Simulation summary

* LaAu in Cmcm: r2SCAN+rVV10 total spin moment 0.00 μB/formula unit
* Y5Ag2 in C2/c: r2SCAN meta-GGA total spin moment 0.00 μB/formula unit
* MnScThO5 in Pc: r2SCAN+U (remark: the magnetic order is undecided) total spin moment 0.00 μB/formula unit
* Ti3Rh in Fm-3m: PBEsol+SOC (remark: not the ground state) total spin moment 1.59 μB/formula unit